Simulation summary

La2Au6In in Fm-3m was studied in LDA (remark: doubtful), where its DOS within ~0.2 eV of EF equals 0.547 states/eV per atom.
Within PBEsol+SOC, WIr2Ni in P4/mmm, tetragonal is found to have a DOS within ~0.2 eV of EF of 0.999 states/eV per atom.
The (100) surface of Pd7Cu5 in C2/m (7.2 Å film) was studied in HSE12s (remark: doubtful: the cells may differ in a second way, such as a distortion that only some of them made, so their differences needn't come from the stated change), where its DOS within ~0.2 eV of EF equals 0.288 states/eV per atom.
SrSnZnSb2 in Cmc21 (on the lattice of BaSnZnSb2) was studied in r²SCAN, where its DOS within ~0.2 eV of EF equals 0.077 states/eV per atom.
Within PBEsol, Mg2Au3Sb in P-3m1 is found to have a DOS within ~0.2 eV of EF of 0.300 states/eV per atom, an unscreened plasma energy averaged over polarisation directions of 6.207 eV, a Drude ħω_p (ab-plane component) of 5.916 eV, a c-axis Drude plasma frequency of 6.750 eV, an orientation-averaged ρλ product of 12.63 10⁻¹⁶ Ω m² and an in-plane ρ0 × λ (⊥ c) of 13.24 10⁻¹⁶ Ω m².
Within r²SCAN, the (110) surface of TaMn4Al3 in P4/mmm (10.6 Å film) is found to have a DOS within ~0.2 eV of EF of 0.622 states/eV per atom, a spin polarization near EF of -27.47 % and a maximum atom-resolved spin moment of 3.735 μB.
HfZrSTeSe2 in Pm, monoclinic was studied in rev-vdW-DF2, where its DOS within ~0.2 eV of EF equals 0.139 states/eV per atom.
ZrAl6 in Fm-3m, cubic was studied in LDA (remark: doubtful), where its DOS within ~0.2 eV of EF equals 0.468 states/eV per atom.
Within optB88-vdW, LuZrTi2P2 in I4mm (+1.5% biaxial strain in the (001) plane) is found to have a DOS within ~0.2 eV of EF of 0.807 states/eV per atom, a strain energy per atom of 6.803 meV per atom and an avg. in-plane stress (+ = tension) of 3.777 GPa.
Within rev-vdW-DF2, the (001) face of RhPt3In in Cmcm, orthorhombic (d_slab = 7.9 Å) is found to have a DOS within ~0.2 eV of EF of 1.107 states/eV per atom.
The (001) face of Sc3Au2Ga4 in C2/m, monoclinic (d_slab = 21.9 Å) was studied in rev-vdW-DF2, where its DOS within ~0.2 eV of EF equals 0.497 states/eV per atom.
Within r²SCAN, TiFeIr6 in P-6m2, hexagonal (remark: not the ground state) is found to have a DOS within ~0.2 eV of EF of 0.746 states/eV per atom, a spin polarization near EF of 35.44 %, a GH of 154.1 GPa, a Hill Young's modulus EH of 396.2 GPa, an elastic constant C11 of 544.9 GPa and an elastic constant C12 of 189.9 GPa.
The (11-20) face of SrCu3 in R-3m, rhombohedral (d_slab = 6.2 Å) was studied in N12-SX, where its DOS within ~0.2 eV of EF equals 0.316 states/eV per atom.
Within PBEsol, the (010) face of TiCo6Al5 in Cmmm, orthorhombic (d_slab = 12.0 Å) is found to have a DOS within ~0.2 eV of EF of 0.538 states/eV per atom.
Within r²SCAN, YNiAs in P63mc (on the lattice of YPdAs) is found to have a DOS within ~0.2 eV of EF of 0.308 states/eV per atom.
NbVMo4 in Cmmm was studied in r2SCAN+rVV10+SOC, where its DOS within ~0.2 eV of EF equals 0.469 states/eV per atom.
Within HSE06, CaCu2Sn2 in C2/m, monoclinic (uniaxial strain ε = -1.5% along [001]) is found to have a DOS within ~0.2 eV of EF of 0.288 states/eV per atom.
CsHg in P-1, triclinic was studied in vdW-DF3-opt2, where its DOS within ~0.2 eV of EF equals 0.732 states/eV per atom.
Ni6Zn2N in P4/mmm was studied in optB86b-vdW, where its DOS within ~0.2 eV of EF equals 0.732 states/eV per atom.
Within MS1, Ti2Co3 in I4/mmm, tetragonal (cell parameters taken from Fe2Co3) is found to have a DOS within ~0.2 eV of EF of 0.433 states/eV per atom, a spin polarization near EF of 15.00 % and a maximum atom-resolved spin moment of 1.142 μB.
Bi4As3Se in Pm was studied in OFR2, where its DOS within ~0.2 eV of EF equals 0.395 states/eV per atom.
Within HSE06, Ag2In in C2/c, monoclinic is found to have a DOS within ~0.2 eV of EF of 0.261 states/eV per atom.
Within PBEsol, CuZn2Ga in Pmm2 is found to have a DOS within ~0.2 eV of EF of 0.237 states/eV per atom, an average electron speed at the Fermi level of 9.685 10⁵ m/s, a GH of 24.89 GPa, a Hill Young's modulus EH of 69.01 GPa, an unscreened plasma energy averaged over polarisation directions of 7.427 eV and an orientation-averaged ρλ product of 10.69 10⁻¹⁶ Ω m².
Within LDA, VIrPd in P63/mmc, hexagonal is found to have a DOS within ~0.2 eV of EF of 1.212 states/eV per atom.